## tetragonal Cd₄TeSeS₂ (I4̄2m, tetragonal), V_S
r2SCAN+rVV10 with HSE06 band edges results
remark: further charges may be stable
0–0 transition energy for electron capture starting from charge state +1: 0.99 eV
average phonon energy ⟨ħω⟩ for electron trapping at a defect of charge +1: 12 meV
classical NMP barrier (e⁻ capture, initial charge state +1): 0.02 eV

## orthorhombic Ca₂BiO₆As (Cmc2₁, orthorhombic), Si_As
r2SCAN with HSE06 band edges results
remark: further charges may be stable
0–0 transition energy for electron capture starting from charge state 0: 3.54 eV
reorganisation energy λ for electron capture by a centre of charge 0: 1.23 eV
average phonon energy ⟨ħω⟩ for electron trapping at a defect of charge 0: 59 meV
lower bound to the Huang-Rhys S factor for electron capture at a centre in charge state 0: 20.9
classical NMP barrier (e⁻ capture, initial charge state 0): 1.09 eV
peak photon energy emitted if electron capture by the 0 charge state is radiative: 2.31 eV

## triclinic Nb₂Li₈O₉ (P1̄, triclinic), Oᵢ
r2SCAN with HSE06 band edges results
0–0 transition energy for electron capture starting from charge state -1: 2.47 eV
reorganisation energy λ for electron capture by a centre of charge -1: 1.44 eV
peak photon energy emitted if electron capture by the -1 charge state is radiative: 1.03 eV
luminescence band width at 300 K for capture of an electron by the defect with charge -1: 0.77 eV

## cubic ScF₃, Mg_Sc
r2SCAN with HSE06 band edges results
remark: further charges may be stable
0–0 transition energy for electron capture starting from charge state 0: 6.06 eV
reorganisation energy λ for electron capture by a centre of charge 0: 2.29 eV
average phonon energy ⟨ħω⟩ for electron trapping at a defect of charge 0: 45 meV
lower bound to the Huang-Rhys S factor for electron capture at a centre in charge state 0: 51.3
classical NMP barrier (e⁻ capture, initial charge state 0): 1.55 eV
peak photon energy emitted if electron capture by the 0 charge state is radiative: 3.77 eV